Simulation summary

At the r2SCAN+rVV10 shifted to the HSE06 gap level, gamma-Sr2GeSe4 shows a refractive index in the long-wavelength limit of 2.37, an electronic part of the relative permittivity (εel) of 5.62, a n at 589 nm of 2.52, a long-wavelength birefringence of 0.067, a refractive-index anisotropy at 589 nm of 0.079 and a photon energy hν at the 1 per micron onset of direct absorption of 3.37 eV.